Computed values

Ta4CoGe (P4/mcc) / r2SCAN meta-GGA / germanium 4p occupation number per atom: 3.0 / barycentre of the filled part of the Ge 4p band referenced to the Fermi energy: -4.25 eV
La4Pt3Cu (Pm) / r2SCAN meta-GGA / copper 3d occupation number per atom: 9.7 / barycentre of the filled part of the Cu 3d band referenced to the Fermi energy: -3.09 eV
Ni4Rh2Zn (C2/m) / r2SCAN meta-GGA / nickel 3d occupation number per atom: 8.8 / barycentre of the filled part of the Ni 3d band referenced to the Fermi energy: -2.16 eV / rhodium 4d occupation number per atom: 8.4 / barycentre of the filled part of the Rh 4d band referenced to the Fermi energy: -2.99 eV / zinc 3d occupation number per atom: 10 / barycentre of the filled part of the Zn 3d band referenced to the Fermi energy: -7.37 eV
Ti9ZnIn2 (P4/mmm) / r2SCAN meta-GGA / indium 5p occupation number per atom: 2.9 / barycentre of the filled part of the In 5p band referenced to the Fermi energy: -2.44 eV
Rb3PaO4 (Cmmm) / r2SCAN meta-GGA / rubidium 4p occupation number per atom: 5.9 / band center ε_4p − E_VBM of occupied Rb states: -10.37 eV / protactinium 6d occupation number per atom: 1.7 / band center ε_6d − E_VBM of occupied Pa states: -2.49 eV / protactinium 5f occupation number per atom: 1.5 / band center ε_5f − E_VBM of occupied Pa states: -1.34 eV
Nb12Ga3Sn (Pmmm) / r2SCAN meta-GGA / tin 5s occupation number per atom: 1.2 / barycentre of the filled part of the Sn 5s band referenced to the Fermi energy: -8.46 eV / tin 5p occupation number per atom: 2.8 / barycentre of the filled part of the Sn 5p band referenced to the Fermi energy: -3.29 eV
La6PtP2Se3 (C2/m) / r²SCAN+rVV10 / lanthanum 5d occupation number per atom: 2.0 / barycentre of the filled part of the La 5d band referenced to the Fermi energy: -2.90 eV / lanthanum 4f occupation number per atom: 0.2 / barycentre of the filled part of the La 4f band referenced to the Fermi energy: -2.58 eV / platinum 5d occupation number per atom: 8.9 / barycentre of the filled part of the Pt 5d band referenced to the Fermi energy: -3.63 eV
V4C2P (Cmcm) / r2SCAN meta-GGA / vanadium 3d occupation number per atom: 3.9 / barycentre of the filled part of the V 3d band referenced to the Fermi energy: -2.90 eV / carbon 2p occupation number per atom: 3.3 / barycentre of the filled part of the C 2p band referenced to the Fermi energy: -4.60 eV / phosphorus 3p occupation number per atom: 3.7 / barycentre of the filled part of the P 3p band referenced to the Fermi energy: -5.14 eV
RhSi3P3 (P1) / r2SCAN meta-GGA / rhodium 4d occupation number per atom: 8.3 / band center ε_4d − E_VBM of occupied Rh states: -3.38 eV / silicon 3p occupation number per atom: 2.7 / band center ε_3p − E_VBM of occupied Si states: -3.89 eV / phosphorus 3p occupation number per atom: 3.4 / band center ε_3p − E_VBM of occupied P states: -4.70 eV
Cd3PCl3 (P-3m1) / r²SCAN+rVV10 / cadmium 4d occupation number per atom: 10 / band center ε_4d − E_VBM of occupied Cd states: -7.29 eV / phosphorus 3p occupation number per atom: 4.5 / band center ε_3p − E_VBM of occupied P states: -0.80 eV / chlorine 3p occupation number per atom: 5.7 / band center ε_3p − E_VBM of occupied Cl states: -2.59 eV
U2O2Cl5 (Cmmm) / r²SCAN+U / chlorine 3p occupation number per atom: 5.3 / band center ε_3p − E_VBM of occupied Cl states: -2.91 eV
MgHfAuZn (F-43m) / r2SCAN meta-GGA / hafnium 5d occupation number per atom: 3.7 / barycentre of the filled part of the Hf 5d band referenced to the Fermi energy: -2.69 eV / gold 5d occupation number per atom: 9.6 / barycentre of the filled part of the Au 5d band referenced to the Fermi energy: -5.71 eV / zinc 3d occupation number per atom: 9.9 / barycentre of the filled part of the Zn 3d band referenced to the Fermi energy: -7.81 eV
Sr5SnS6 (C2/m) / r²SCAN+rVV10 / tin 5s occupation number per atom: 1.9 / band center ε_5s − E_VBM of occupied Sn states: -4.90 eV / tin 5p occupation number per atom: 1.6 / sulfur 3p occupation number per atom: 5.3 / band center ε_3p − E_VBM of occupied S states: -1.92 eV
InTaF6 (P1) / r2SCAN meta-GGA / fluorine 2p occupation number per atom: 5.5 / band center ε_2p − E_VBM of occupied F states: -4.14 eV
NiI2F2 (Cmmm) / r²SCAN+U+rVV10 / nickel 3d occupation number per atom: 8.2 / barycentre of the filled part of the Ni 3d band referenced to the Fermi energy: -3.65 eV / iodine 5p occupation number per atom: 4.8 / barycentre of the filled part of the I 5p band referenced to the Fermi energy: -2.44 eV / fluorine 2p occupation number per atom: 5.7 / barycentre of the filled part of the F 2p band referenced to the Fermi energy: -3.19 eV
TiSn2 (I4/mcm) / r2SCAN meta-GGA / titanium 3d occupation number per atom: 3.1 / barycentre of the filled part of the Ti 3d band referenced to the Fermi energy: -1.56 eV / tin 5s occupation number per atom: 1.5 / barycentre of the filled part of the Sn 5s band referenced to the Fermi energy: -7.47 eV / tin 5p occupation number per atom: 2.6 / barycentre of the filled part of the Sn 5p band referenced to the Fermi energy: -3.08 eV